HgZn4S5 [I-4] / DFT-PBEsol / formation energy per atom: -0.7 eV/atom
SrSeO3 [P21/c], N on O's site, site 4e at 0.35 -0.06 0.77 / r2SCAN+rVV10 with HSE06 band edges (remark: further charges may be stable) / ZPL (e⁻ capture at q = 0): 3.85 eV / structural relaxation energy after a defect of charge 0 captures an electron: 1.22 eV / mean phonon energy ħω for electron capture at q = 0: 47 meV / lower bound on the Huang–Rhys factor S for electron capture in charge state 0: 25.8 / classical electron capture barrier ΔE<sub>b</sub> (initial charge 0): 1.42 eV / E<sub>em</sub> (radiative e⁻ capture, initial charge 0): 2.63 eV
Er<sub>3</sub>InN [Pm-3m] / r2SCAN, for the best-conducting or the mean polarisation / photon energy for an interband contribution of 1 to the imaginary permittivity (light polarized along the best-conducting direction or polarization-averaged): 1.16 eV / lowest plasmon resonance energy (max-conductivity or avg. polarization): 0.76 eV
cobalt diselenide (CoSe<sub>2</sub>) [P-3m1] / r2SCAN+rVV10 / exfoliation energy (E<sub>exf</sub>): 37.4 meV/Å² / non-dispersion part of the exfoliation energy: 17.6 meV/Å²
FeCuAl<sub>2</sub> [P4/mmm] / DFT-r2SCAN / distance between the nearest iron and aluminum atoms: 2.47 Å / distance between the nearest copper and aluminum atoms: 2.58 Å
GaV<sub>2</sub>O<sub>5</sub> [C2/c] / r2SCAN+U / avg. on-site spring constant k of Ga: 401 N/m / avg. on-site spring constant k of V: 297 N/m / avg. on-site spring constant k of O: 245 N/m
ZrSe<sub>2</sub>Br<sub>2</sub> [P-1] / r2SCAN+rVV10 shifted to the HSE06 gap / n<sub>∞</sub>: 2.44 / clamped-ion dielectric permittivity ε(∞): 5.96 / refractive index n (λ = 589 nm): 2.71 / optical anisotropy Δn in the long-wavelength limit: 0.133 / double refraction for 589 nm light: 0.102 / threshold energy for direct absorption of 1 per micrometer: 2.12 eV
Rb<sub>2</sub>PbCd<sub>2</sub>Se<sub>4</sub> [C2/m] / r2SCAN shifted to the HSE06 gap with spin–orbit coupling / real part of the refractive index at 589 nm with the electric field 36° off the a axis: 2.73 / refractive index at 589 nm at 16° to the c axis: 2.81 / b-axis refractive index at 589 nm: 2.89
MgCrO<sub>4</sub>·5H<sub>2</sub>O [P-1] / r2SCAN+rVV10 / compression modulus: 37 GPa
Nb<sub>5</sub>VRu<sub>2</sub> [I4/mmm] / DFT-r2SCAN / ⟨q<sub>Bader</sub>⟩(Nb): 0.51 e / ⟨q<sub>Bader</sub>⟩(V): 0.35 e / ⟨q<sub>Bader</sub>⟩(Ru): -1.45 e
strontium aluminate (SrAl<sub>2</sub>O<sub>4</sub>) [P6<sub>1</sub>22] / DFT-r2SCAN / energy above the convex hull: 11 meV/atom / cohesive energy: 6.22 eV/atom / theoretical density: 3.56 g/cm³
SrCa<sub>2</sub>MgPd [P4/mmm] / DFT-r2SCAN / saturation magnetization: 0.030 T / spin polarization P at the Fermi energy: -12 %